DFT results

* SrPb(TeO3)2 (P1): DFT (r2SCAN) mass per unit volume 5.88 g/cm3, ΔE vs. competing phases 40 meV per atom, E_coh per atom 4.25 eV per atom
* HgSnSe3 (P3m1), two-dimensional crystal, thickness of 3 layers: PBE+D3(BJ) cleaving energy 0.43 J m⁻²
* CaAuAs (P63/mmc): r2SCAN with spin-orbit coupling r²SCAN bandgap Eg with SOC 0.00 eV, r2SCAN topological gap 0.00 eV
* ScGaAlBP4 (Pm), (1,1) superlattice: PET-OMAD-S (machine-learned potential) bulk modulus K 77 GPa
* WTaC2 (Pmm2): revPBE mean density of states in a window of roughly ±0.2 eV centred on EF 0.608 states/eV per atom, mean Fermi velocity ⟨vF⟩ 3.674 10⁵ m/s
* Bi2TeO6 (P21/c): r2SCAN, of the electrons alone, at long wavelengths birefringence magnitude 0.096, refraction index 2.333
* LiTi3Al4 (P4/mmm): DFT-PBEsol average volume per atom 15.6 A^3/atom
* RbTlCl2F2 (Cmcm): HSEsol calculated direct band gap 3.83 eV, mass per unit volume 4.38 g/cm3, ΔE vs. competing phases -11 meV per atom
* VGa4 (Im-3m): DFT-PBEsol mass per unit volume 5.85 g/cm3, density of states at the Fermi energy 0.68 per eV per atom
* Li2Cu4Ge3 (P-3m1): a learned potential, on a structure that the potential relaxed and DFT didn't volume after relaxation with a machine-learning interatomic potential instead of DFT 13.38 A^3/atom, E_f (MLIP energy and geometry, not DFT-relaxed) -0.059 eV per atom, MLP-predicted formation energy with respect to competing phases for a structure relaxed by the MLP only, without DFT 118 meV per atom
* WSSe (P-3m1), two-dimensional crystal, thickness of 2 layers: DFT (LDA) E_vac − E_CBM 3.39 eV
* Gd2CdSe4 (I-42d): DFT (r2SCAN) calculated direct band gap 1.83 eV